DFT results

Q: What does r²SCAN+U, harmonic give for LiTi(HAsO4)(AsO4) (#7) (element: O)?
A: The lowest optical phonon at Γ (negative if imaginary) by r2SCAN+U is 58 cm⁻¹, the highest phonon at Γ without the LO shift by r2SCAN+U is 2512 cm⁻¹, the lowest phonon among the waves that double the cell (negative if imaginary) by r2SCAN+U is 31 cm⁻¹, the most imaginary phonon (negative, or 0 if there is none) by r2SCAN+U is 0 cm⁻¹, the top of the phonon spectrum by r2SCAN+U is 2598 cm⁻¹ and the mean phonon frequency by r2SCAN+U is 501 cm⁻¹.